First-principles data

At the r²SCAN level, Ag5Zn8 (space group I-43m) shows a total spin moment of 0.00 μB/formula unit. According to r²SCAN, NbGa2O5 (space group P-1) has a magnetic moment per formula unit of 0.00 μB. At the r²SCAN level, RhCa2Na3O6 (space group C2/m) shows a magnetic moment per formula unit of 0.00 μB. According to PBEsol, NiCo3Fe4 (space group Cmmm) (remark: another spin order may be lower) has a magnetic moment of 16.70 μB per formula unit.